DFT results

(110) AsCuPbS3 surface (space group Pmn21) by band alignment (HSE06, as a correction to r²SCAN+rVV10) -> minimum band offset relative to CdTe (HSE06) -0.07 eV, HSE06 CBO vs. CdTe at the lowest-energy facet 0.20 eV, E_v(CdTe) − E_v (HSE06, lowest-energy facet) -0.07 eV